{"compound": "MgAl2Ti3O10", "space_group": "#38", "method": "hybrid DFT (HSE06)", "magnetic moment [μB per formula unit]": 0.00}
{"compound": "Zn3FeB6O13", "space_group": "#8", "method": "r2SCAN+U", "remark": "the magnetic order is undecided", "total magnetic moment [μB/formula unit]": 4.00}